Compound  Symmetry  Theory  G-modulus [GPa]  Young's modulus (Y) [GPa]
cubic Cu₆FeO₈  Fm-3m  DFT (r2SCAN)  37  102